DFT results

[r2SCAN meta-GGA] rhombohedral Cs2TiPo3O12 (space group R-3m): hole mass (in the ab plane) = 6.9 m_e, hole mass (along c) = 3.3 m_e
[r2SCAN meta-GGA] Na3As (space group P63/mmc): hole mass (in the ab plane) = 1.4 m_e, hole mass (along c) = 5.1 m_e